DFT results

## tetragonal BaPdZn2Si [I4mm, #107], +3% shear strain between [110] and [001]
r2SCAN meta-GGA results
remark: without LO-TO splitting
top optical phonon: 269 cm⁻¹